Computed values

Within r²SCAN, Ca$_{2}$Pt$_{3}$ZnGe$_{4}$ in P$\bar{4}$m2 is found to have a L* (CIELAB colour) of 78, a CIE 1976 a* coordinate of 1, a CIE 1976 b* coordinate of 11 and a CIELAB chroma of 11.
Within PBEsol, the (010) face of InAl$_{2}$AsSb$_{2}$ in Imm2 (6.5 Å film) is found to have a CBM depth below vacuum of 4.98 eV.
Within r2SCAN+rVV10, Y$_{3}$Se$_{4}$ in I4/mmm is found to have a plasma frequency of 3.54 eV, a √⟨v_F²⟩ of 7.19 ×10⁵ m/s, a product of resistivity and mean free path of 28.5 ×10⁻¹⁶ Ω m², a lowest plasma frequency ω$_{p}$ of 2.96 eV, a largest principal plasma frequency of 3.80 eV and a ρ$_{0λ}$ along the best axis of 25.7 ×10⁻¹⁶ Ω m².
NaYS$_{2}$(10$\bar{1}$4)/cubic La$_{2}$O$_{3}$(110) was studied in r2SCAN+rVV10 with HSE06 band edges, where its barrier height for holes going from the film to the substrate equals 1.36 eV and its barrier height for electrons going from the substrate to the film equals -0.373 eV.